First-principles data

Crystal; Space group; Functional; Remark; Result
SrCu2Ni2F12; Pn-3; r²SCAN+U; -; "unit cell volume 437.9 Å³; number of atoms in the cell 34; volume per atom 12.88 Å³"
Y2NiN2; I4/mmm; r2SCAN; -; unit cell volume (Z = 2) 142.7 Å³
BeZn3Te4; I-42m; PBEsol; -; "unit cell volume 421.6 Å³; number of formula units Z 2"
Fe6InSb; P4/mmm; HSE06; doubtful; "unit cell volume 117.1 Å³; number of atoms in the cell 8; volume per atom 14.63 Å³"
Zn3SnSeTe3; P4/mmm; r2SCAN; -; "unit cell volume 198.6 Å³; number of formula units Z 1"
CsIrSn; P4/nmm; PBE; -; "unit cell volume (Z = 2) 206.3 Å³; volume per atom 34.38 Å³"
Ti3N4; Pnma; Hartree-Fock+SOC; doubtful: the cell isn't fully relaxed; unit cell volume (28 atoms) 285.9 Å³
CdGa2GeO6; C2/c; PBEsol; -; "unit cell volume 511.9 Å³; number of atoms in the cell 40"
AuGaSn; Cmc21; r2SCAN; -; unit cell volume (12 atoms) 255.0 Å³
ZrFe4As2; P42/mnm; r2SCAN; -; "unit cell volume 197.5 Å³; number of formula units Z 2"
ordered ZrSiSe0.25S0.75; I4mm; r2SCAN; -; "unit cell volume 420.6 Å³; number of atoms in the cell 24"
YAgZn3; Cmcm; r2SCAN; -; "unit cell volume 372.2 Å³; number of atoms in the cell 20; volume per atom 18.61 Å³"
VMoO5; P4/n; r²SCAN+U; -; unit cell volume (14 atoms) 187.9 Å³
InAlS3; P61; r2SCAN; -; unit cell volume (30 atoms) 714.9 Å³
In2Al2P3As; P3m1; PET-OMat-S (machine-learned potential); -; unit cell volume (8 atoms) 193.6 Å³
Ga4Cl7; R-3m; PET-OMAD-S (machine-learned potential); -; "unit cell volume (hexagonal axes) 1720 Å³; number of formula units Z 6; volume per atom 26.06 Å³"